DFT results

| formula | symmetry | theory | result |
|---|---|---|---|
| ThW2O8 | I4/m | r2SCAN | unit cell volume (Z = 2) 426.8 Å³ |
| chalcopyrite MnGeAs2 | - | r²SCAN0 | unit cell volume 379.5 Å³; number of formula units Z 4 |
| Y2O3 | R-3c | SevenNet-0 (machine-learned potential) | unit cell volume (hexagonal axes, Z = 6) 448.6 Å³ |
| Sm3Lu3MoTe2 | P-62m | PBEsol | unit cell volume (Z = 1) 237.2 Å³ |
| Al6WO12 | R-3 | SevenNet-0 (machine-learned potential) | unit cell volume (hexagonal axes) 529.3 Å³; number of formula units Z 3 |
| InP | - | r²SCAN+rVV10 | unit cell volume 204.0 Å³; number of formula units Z 4 |
| FeSe | P63/mmc | PBEsol | unit cell volume (Z = 2) 59.29 Å³ |
| zinc-blende CuCl | F-43m | SCAN | unit cell volume 152.7 Å³; number of formula units Z 4 |
| MgHg5S2Te4 | P3m1 | r2SCAN | unit cell volume 382.8 Å³; number of formula units Z 1 |
| Mo3B2 | P4/mbm | r2SCAN | unit cell volume 113.7 Å³; number of formula units Z 2; volume per atom 11.37 Å³ |
| Pb4CaTe5 | I4/mmm | HSE06 | unit cell volume (20 atoms) 685.6 Å³; volume per atom 34.28 Å³ |
| Ti2CN4 | P-3m1 | r²SCANh+SOC | unit cell volume 72.84 Å³; number of atoms in the cell 7 |
| Ba2MoN2 | I4/m | r2SCAN | unit cell volume (Z = 8) 934.4 Å³ |
| Li2MgNb2O7 | I4/mmm | MACE-MPA-0 (machine-learned potential) | unit cell volume 292.4 Å³; number of formula units Z 2; volume per atom 12.18 Å³ |
| LiBaPO4 | P63 | r2SCAN | unit cell volume (Z = 2) 197.1 Å³ |
| GaAlPSb | R3m | SevenNet-l3i5 (machine-learned potential) | unit cell volume (hexagonal axes) 304.6 Å³; number of formula units Z 3 |
| CaTl2As2 | P63/mmc | PET-OMat-S (machine-learned potential) | unit cell volume (10 atoms) 295.3 Å³ |
| Pt3Pd5 | Cmm2 | MACE-MPA-0 (machine-learned potential) | unit cell volume (Z = 2) 247.3 Å³ |
| Hg3MgSTe3 | R3m | LDA | unit cell volume (hexagonal axes, 24 atoms) 724.8 Å³ |
| TlThNS | P-3m1 | HSE06 | unit cell volume 194.6 Å³; number of formula units Z 2; volume per atom 24.32 Å³ |
| Sn7Ge | P-43m | r²SCAN+rVV10 | unit cell volume 265.6 Å³; number of formula units Z 1; volume per atom 33.20 Å³ |
| W4Ru3Al | Pmmm | PBEsol | unit cell volume 118.5 Å³; number of formula units Z 1 |
| Li3Au3H4F2 | Cm | r2SCAN | unit cell volume 275.9 Å³; number of formula units Z 2 |
| In2Ga2N3Sb | Pm | r2SCAN | unit cell volume (8 atoms) 136.4 Å³; volume per atom 17.05 Å³ |
| CaTiO3 | P4/mbm | LDA | unit cell volume (10 atoms) 108.0 Å³ |
| scheelite-type PbMoO4 | - | optB88-vdW | unit cell volume (Z = 4) 364.3 Å³ |
| Cd4SbAsI2 | I-4 | r2SCAN | unit cell volume (Z = 2) 576.7 Å³; volume per atom 36.04 Å³ |
| Nb7Co6 μ phase | - | PBEsol | unit cell volume (hexagonal axes) 538.0 Å³; number of formula units Z 3 |
| UPtAsH | P3m1 | r2SCAN | unit cell volume 64.76 Å³; number of formula units Z 1 |
| Pd5PtGe3 | Amm2 | PET-OMat-S (machine-learned potential) | unit cell volume 280.0 Å³; number of formula units Z 2; volume per atom 15.55 Å³ |
| Ta2Nb2Se5Te3 | P3m1 | PBE+D3(BJ) | unit cell volume 273.9 Å³; number of atoms in the cell 12 |
| LiBaSbCl6 | P312 | r²SCAN+rVV10 | unit cell volume 258.9 Å³; number of atoms in the cell 9 |